Simulation summary

We ran strained cells' levels (r2SCAN, without spin-orbit coupling) on Mg₃AsP (P3m1) (temperature: 900, bands: hse06, carriers: electrons, doping: 19) and found that its electron DP constant is 2.6 eV.
When ZrAs₂Se₅ (C2) is calculated with r2SCAN+rVV10, the total magnetic moment per atom is 0.0 Bohr magnetons per atom.
We ran PBEsol on SnLa₂CaN (P4/mmm) (remark: without LO-TO splitting) and found that its highest phonon wavenumber at q = 0 (without LO–TO splitting) is 300 cm⁻¹.
When AlMo₃Ge₄Si (C2) is calculated with r2SCAN, the heat of formation is -0.2 eV atom⁻¹.
When RhMnS₄ (P2₁/c) is calculated with r2SCAN, the EFG tensor eigenvalue Vzz for Mn is -3.37 ×10²¹ V/m², the asymmetry parameter η of the Mn EFG tensor is 0.53, the modulus of the manganese nuclear quadrupole coupling e²Qq/h is 26.9 MHz, the max. NQR freq. (Mn) is 7.67 MHz, the EFG tensor eigenvalue Vzz for Rh is -4.71 ×10²¹ V/m² and the asymmetry parameter η of the Rh EFG tensor is 0.26.
When PdCoV₆ (Pm-3) is calculated with SevenNet-0 (machine-learned potential), the Voigt–Reuss–Hill shear modulus is 33.33 GPa, the E_Hill is 94.60 GPa, the C11 is 227.4 GPa, the C12 is 177.9 GPa, the C44 is 40.65 GPa and the Hill-averaged Poisson ratio is 0.419.
We ran r2SCAN on Ti₂Ca₂BaH₁₄ (I4/mmm) and found that its Fröhlich coupling constant α for electrons is 1.99, its e⁻ polaron binding energy is 128 meV and its electron polaron effective mass is 1.6 m_0.
When a (100)-oriented surface of A15 W₃Si is calculated with r2SCAN, the surface energy is 2.9 J/m².